NiTeSe4 (C2/m) by r2SCAN => energy width of the spin-wave spectrum 169 meV